When FeCrTe5 (space group Pnnm) is calculated with PET-OMat, harmonic, on a structure that the potential relaxed and DFT didn't, the ratio of the lowest phonon gap's upper edge to its lower (1 if there is no gap) by a learned potential is 1.27, the zero-point energy by a learned potential is 26.5 meV per atom and the vibrational entropy at 298 K by a learned potential is 266.7 J/(mol K).

When Sc4TiN5 (space group #139) is calculated with a learned potential, harmonic, on a structure that the potential relaxed and DFT didn't, the ratio of the lowest phonon gap's upper edge to its lower (1 if there is no gap) by a learned potential is 1, the zero-point energy by a learned potential is 74.2 meV per atom and the vibrational entropy at 298 K by a learned potential is 143 J/(mol K).

We ran PET-MAD, harmonic, on a structure that the potential relaxed and DFT didn't on Ba2CuInS4 (space group #14) and found that its ratio of the lowest phonon gap's upper edge to its lower (1 if there is no gap) by a learned potential is 1.09, its zero-point energy by a learned potential is 28.9 meV per atom and its vibrational entropy at 298 K by a learned potential is 297.6 J/(mol K).

When Rb2(NH2)Cl (space group #11) is calculated with a learned potential, harmonic, on a structure that the potential relaxed and DFT didn't, the ratio of the lowest phonon gap's upper edge to its lower (1 if there is no gap) by a learned potential is 1.65, the zero-point energy by a learned potential is 115.9 meV per atom and the vibrational entropy at 298 K by a learned potential is 185.4 J/(mol K).

We ran PET-MAD, harmonic, on a structure that the potential relaxed and DFT didn't on Al2HfS5 (space group #119) and found that its ratio of the lowest phonon gap's upper edge to its lower (1 if there is no gap) by a learned potential is 1, its zero-point energy by a learned potential is 46.7 meV per atom and its vibrational entropy at 298 K by a learned potential is 200.8 J/(mol K).

We ran a learned potential, harmonic, on a structure that the potential relaxed and DFT didn't on LaBiO3 (space group R3c) and found that its ratio of the lowest phonon gap's upper edge to its lower (1 if there is no gap) by a learned potential is 1, its zero-point energy by a learned potential is 48.0 meV per atom and its vibrational entropy at 298 K by a learned potential is 138.5 J/(mol K).

When Sr2Al2O5 (space group P-1) is calculated with PET-MAD, harmonic, on a structure that the potential relaxed and DFT didn't, the ratio of the lowest phonon gap's upper edge to its lower (1 if there is no gap) by a learned potential is 1.03, the zero-point energy by a learned potential is 70.8 meV per atom and the vibrational entropy at 298 K by a learned potential is 177.3 J/(mol K).

We ran PET-MAD, harmonic, on a structure that the potential relaxed and DFT didn't on Ba3Y2P4 (space group C2/c) and found that its ratio of the lowest phonon gap's upper edge to its lower (1 if there is no gap) by a learned potential is 1, its zero-point energy by a learned potential is 28.1 meV per atom and its vibrational entropy at 298 K by a learned potential is 336.6 J/(mol K).

We ran a learned potential, harmonic, on a structure that the potential relaxed and DFT didn't on SrLa2ZnO5 (space group P4/ncc) and found that its ratio of the lowest phonon gap's upper edge to its lower (1 if there is no gap) by a learned potential is 1.14, its zero-point energy by a learned potential is 48.8 meV per atom and its vibrational entropy at 298 K by a learned potential is 235.8 J/(mol K).

We ran PET-MAD, harmonic, on a structure that the potential relaxed and DFT didn't on W2Te3 (space group #8) and found that its ratio of the lowest phonon gap's upper edge to its lower (1 if there is no gap) by a learned potential is 1, its zero-point energy by a learned potential is 23.1 meV per atom and its vibrational entropy at 298 K by a learned potential is 202.5 J/(mol K).

When Sc3Sn4B (space group P2/c) is calculated with PET-MAD, harmonic, on a structure that the potential relaxed and DFT didn't, the ratio of the lowest phonon gap's upper edge to its lower (1 if there is no gap) by a learned potential is 1.26, the zero-point energy by a learned potential is 35.1 meV per atom and the vibrational entropy at 298 K by a learned potential is 274.4 J/(mol K).

We ran a learned potential, harmonic, on a structure that the potential relaxed and DFT didn't on ScAl4Bi4 (space group #11) and found that its ratio of the lowest phonon gap's upper edge to its lower (1 if there is no gap) by a learned potential is 1, its zero-point energy by a learned potential is 29.4 meV per atom and its vibrational entropy at 298 K by a learned potential is 351.9 J/(mol K).

When Ba6Hf5TiO18 (space group P4/mmm) is calculated with a learned potential, harmonic, on a structure that the potential relaxed and DFT didn't, the ratio of the lowest phonon gap's upper edge to its lower (1 if there is no gap) by a learned potential is 1.16, the zero-point energy by a learned potential is 53.9 meV per atom and the vibrational entropy at 298 K by a learned potential is 747 J/(mol K).

We ran a learned potential, harmonic, on a structure that the potential relaxed and DFT didn't on Si5As6H2 (space group #217) and found that its ratio of the lowest phonon gap's upper edge to its lower (1 if there is no gap) by a learned potential is 1.07, its zero-point energy by a learned potential is 70.4 meV per atom and its vibrational entropy at 298 K by a learned potential is 313 J/(mol K).

We ran PET-OMat, harmonic, on a structure that the potential relaxed and DFT didn't on Au2RuMoO6 (space group #143) and found that its ratio of the lowest phonon gap's upper edge to its lower (1 if there is no gap) by a learned potential is 1.02, its zero-point energy by a learned potential is 59.6 meV per atom and its vibrational entropy at 298 K by a learned potential is 247 J/(mol K).

We ran a learned potential, harmonic, on a structure that the potential relaxed and DFT didn't on ScZr4C4O (space group #87) (element: O) and found that its ratio of the lowest phonon gap's upper edge to its lower (1 if there is no gap) by a learned potential is 1.02, its zero-point energy by a learned potential is 69.7 meV per atom, its vibrational entropy at 298 K by a learned potential is 166 J/(mol K), its mean frequency of O's vibrations by a learned potential is 371 cm⁻¹ and its root-mean-square displacement of O along one axis at 298 K by a learned potential is 0.067 Å.

When LaRuSiO5 (space group #15) is calculated with PET-OMat, harmonic, on a structure that the potential relaxed and DFT didn't, the ratio of the lowest phonon gap's upper edge to its lower (1 if there is no gap) by a learned potential is 1.03, the zero-point energy by a learned potential is 72.9 meV per atom and the vibrational entropy at 298 K by a learned potential is 154.4 J/(mol K).

We ran a learned potential, harmonic, on a structure that the potential relaxed and DFT didn't on La2NiN (space group Cmcm) and found that its ratio of the lowest phonon gap's upper edge to its lower (1 if there is no gap) by a learned potential is 1.07, its zero-point energy by a learned potential is 29.9 meV per atom and its vibrational entropy at 298 K by a learned potential is 141.6 J/(mol K).

Measurements on MoSe2 (P63/mmc) find a standard entropy of 89.08 J/(mol K). When 2H-MoSe2 (space group P63/mmc) is calculated with a learned potential, harmonic, on a structure that the potential relaxed and DFT didn't, the ratio of the lowest phonon gap's upper edge to its lower (1 if there is no gap) by a learned potential is 1.15, the zero-point energy by a learned potential is 38.6 meV per atom and the vibrational entropy at 298 K by a learned potential is 85.5 J/(mol K).

Experimentally, MgF2 (rutile, P42/mnm) has a standard entropy of 57.2 J/(mol K) (298 K). When MgF2 (space group Pbcn) is calculated with a learned potential, harmonic, on a structure that the potential relaxed and DFT didn't, the ratio of the lowest phonon gap's upper edge to its lower (1 if there is no gap) by a learned potential is 1, the zero-point energy by a learned potential is 62.3 meV per atom and the vibrational entropy at 298 K by a learned potential is 54.0 J/(mol K).

We ran PET-OMat, harmonic, on a structure that the potential relaxed and DFT didn't on ZnRh2O5 (space group Pmn21) and found that its ratio of the lowest phonon gap's upper edge to its lower (1 if there is no gap) by a learned potential is 1.03, its zero-point energy by a learned potential is 70.1 meV per atom and its vibrational entropy at 298 K by a learned potential is 141.6 J/(mol K).

We ran PET-MAD, harmonic, on a structure that the potential relaxed and DFT didn't on Al3NTe3 (space group P63/m) and found that its ratio of the lowest phonon gap's upper edge to its lower (1 if there is no gap) by a learned potential is 1.51, its zero-point energy by a learned potential is 47.9 meV per atom and its vibrational entropy at 298 K by a learned potential is 212.1 J/(mol K).

We ran PET-MAD, harmonic, on a structure that the potential relaxed and DFT didn't on Cu5Si3 (space group P21/m) and found that its ratio of the lowest phonon gap's upper edge to its lower (1 if there is no gap) by a learned potential is 1, its zero-point energy by a learned potential is 39.3 meV per atom and its vibrational entropy at 298 K by a learned potential is 226.4 J/(mol K).

When CuRuO3 (space group P2/m) is calculated with PET-OMat, harmonic, on a structure that the potential relaxed and DFT didn't, the ratio of the lowest phonon gap's upper edge to its lower (1 if there is no gap) by a learned potential is 1, the zero-point energy by a learned potential is 66.7 meV per atom and the vibrational entropy at 298 K by a learned potential is 92.5 J/(mol K).